DFT results

Calculations on La₃Sn₂O (lanthanum tin oxide) (Pnma) with r²SCAN yield a cell volume of 740.6 Å³, a number of atoms in the cell of 24 and a volume per atom of 30.86 Å³.
Calculations on AgAuCl₂ (silver gold chloride) (R-3m) with PET-OMat-S (machine-learned potential) (remark: doubtful: it relaxed to a cell whose proportions differ from the given one's by over 8%) yield a cell volume (hexagonal axes) of 263.6 Å³, a number of atoms in the cell of 12 and a volume per atom of 21.97 Å³.
Calculations on the Li-Pd compound Li₂Pd (R3m) with GGA-PBE yield a cell volume (hexagonal axes) of 141.8 Å³ and a number of formula units Z of 3.
With r²SCAN, we obtain for Y₂AlGe₂ (yttrium aluminum germanide) (Immm) a cell volume (Z = 2) of 213.5 Å³ and a volume per atom of 21.35 Å³.
Calculations on MoTcF₇ (molybdenum technetium fluoride) (Cmmm) with r²SCAN+U yield a cell volume (Z = 4) of 510.5 Å³.
With GGA-PBE, we obtain for Ni₆MnS₈ (nickel manganese sulfide) (Fm-3m) a cell volume of 853.5 Å³ and a number of atoms in the cell of 60.
Calculations on HfNiSi₄ (hafnium nickel silicide) (R-3m) with MS0 yield a cell volume (hexagonal axes) of 275.3 Å³ and a number of atoms in the cell of 18.
With HSE, we obtain for Be₂ZnSe₃ (beryllium zinc selenide) (Cc) a cell volume of 453.4 Å³ and a number of formula units Z of 4.
Calculations on tetragonal tungsten silicide with GGA-PBE yield a cell volume of 81.93 Å³ and a number of formula units Z of 2.
With r²SCAN+D3(BJ), we obtain for 2H-tungsten(IV) selenide a cell volume (6 atoms) of 123.1 Å³.
Calculations on ZnP₂O₆ (zinc metaphosphate) (C2/c) with GGA-PBE yield a cell volume of 436.3 Å³ and a number of formula units Z of 4.
Calculations on delta-AuSn with optB86b-vdW yield a cell volume (4 atoms) of 92.92 Å³ and a volume per atom of 23.23 Å³.
Calculations on the Mg-Cu-Al compound Mg₃Cu₄Al (I4/mmm) with HSE yield a cell volume of 239.2 Å³, a number of formula units Z of 2 and a volume per atom of 14.95 Å³.
Calculations on Ba₂SrHf₃O₉ (barium strontium hafnium oxide) (Cmmm) with r²SCAN yield a cell volume of 431.1 Å³ and a number of formula units Z of 2.
Calculations on Au5InF8 (C2/m) with GGA-PBEsol (remark: doubtful: it relaxed to a cell whose proportions differ from the given one's by over 8%) yield a cell volume of 507.5 Å³, a number of atoms in the cell of 28 and a volume per atom of 18.13 Å³.
With GGA-PBEsol, we obtain for the Sc-Ir-Ga compound ScIr₂Ga₄ (R-3m) a cell volume (hexagonal axes) of 332.7 Å³ and a number of atoms in the cell of 21.